compound & symmetry & method & remark & result \\
\hline
VPd3 & Fmmm & PBE & - & cell volume V (16 atoms) 235.6 Å³ \\
Pd4Ge & P2/m & MACE-MPA-0 (machine-learned potential) & - & cell volume V (5 atoms) 81.25 Å³ \\
Cd4Se3S & P-43m & vdW-DF2 & - & cell volume V 249.3 Å³; number of formula units Z 1; volume per atom 31.16 Å³ \\
LaOsSi & P4/nmm & r2SCAN & - & cell volume V (6 atoms) 130.3 Å³ \\
V3Ni & Pm-3n & r2SCAN & - & cell volume V (8 atoms) 99.96 Å³ \\
Ta2OsAl3 & P63/mmc & r2SCAN & - & cell volume V 183.7 Å³; number of atoms in the cell 12 \\
SrWN3 & P21/c & r²SCAN+rVV10 & - & cell volume V 328.4 Å³; number of atoms in the cell 20 \\
In4PAsSb2 & P-4m2 & r2SCAN & - & cell volume V 248.4 Å³; number of atoms in the cell 8 \\
NbNiAs & Pnma & SevenNet-l3i5 (machine-learned potential) & - & cell volume V (12 atoms) 173.0 Å³ \\
wurtzite AlSb & P63mc & PET-MAD-S 1.6+D3(BJ) (machine-learned potential) & - & cell volume V (Z = 2) 116.3 Å³ \\
C17H17BrClNO3 & P-1 & r²SCAN+rVV10 & - & cell volume V 799.2 Å³; number of formula units Z 2 \\
Cu2In2TeSeS2 & P1 & r2SCAN & - & cell volume V 386.6 Å³; number of formula units Z 2 \\
NP-LaPdSn & - & r2SCAN & - & cell volume V 294.8 Å³; number of formula units Z 4 \\
Ac4Se3STe2 & Cm & HSE06 & - & cell volume V 703.1 Å³; number of formula units Z 2 \\
BaPt2ZnIn & I-4m2 & r2SCAN & - & cell volume V (Z = 2) 226.4 Å³ \\
Co3Si2 & R-3m & HSE06 & doubtful & cell volume V (hexagonal axes, Z = 6) 377.8 Å³ \\
HfNbSn & I4mm & PET-OMat-S (machine-learned potential) & - & cell volume V (Z = 2) 123.5 Å³ \\
Zr3C2N & P6322 & PBEsol & - & cell volume V 148.9 Å³; number of atoms in the cell 12 \\
tetragonal Pt2Si & - & r2SCAN & - & cell volume V 92.65 Å³; number of atoms in the cell 6 \\
Y3FeNi & C2/m & r2SCAN & - & cell volume V 470.6 Å³; number of atoms in the cell 20 \\
Au7Al3 & C2/m & PBEsol & - & cell volume V 329.8 Å³; number of formula units Z 2; volume per atom 16.49 Å³ \\
CaWO4 & I-42m & HSE06 & - & cell volume V 175.3 Å³; number of atoms in the cell 12 \\
Ca2Co3Fe2O10 & P1 & r2SCAN & - & cell volume V 190.7 Å³; number of atoms in the cell 17; volume per atom 11.22 Å³ \\
CuPt-ordered Ga2PAs & - & GFN1-xTB (tight binding) & - & cell volume V (hexagonal axes) 277.9 Å³; number of formula units Z 3; volume per atom 23.16 Å³ \\